{"formula": "Al3Ti2W", "sg": "Amm2, #38", "case": "+1.2% uniaxial strain along [001]", "xc": "r²SCAN", "longest W–X distance (X = first-shell neighbor) [angstrom]": 2.909, "average transverse strain [%]": -0.423}